formula, space group, functional, average distance d_avg from Tl to the 8 nearest atoms [Å], average distance d_avg from Rb to the 8 nearest atoms [Å]
Tl2RbCO3F, P21/m, HSE06, 2.996, 3.062